First-principles data

| formula | method | remark | theoretical Tauc-plot optical bandgap [eV] | refractive index at 633 nm |
|---|---|---|---|---|
| a-SiMgOxNy (Si:Mg = 66:34, O:N = 48:52) | r²SCAN with HSE06's shift | a learned potential made the glass | 5.132 | 1.814 |
| a-Si₀.₈₄Ti₀.₁₆O₂ | r²SCAN with HSE06's shift | a learned potential made the glass | 5.444 | 1.555 |
| amorphous Hf64La36 oxide | r²SCAN with HSE06's shift | a learned potential made the glass | 5.445 | 2.078 |
| a-Hf₀.₅₄Ti₀.₂₂Nb₀.₁₃Al₀.₁₁O₂.₀₁ | r²SCAN with HSE06's shift | a learned potential made the glass | 4.335 | 2.133 |